First-principles data

formula & space group & theory & unit cell volume [Å³] & number of formula units Z \\
\hline
Pb2SnSeTe2 & #164 & PBE & 196.7 & 1 \\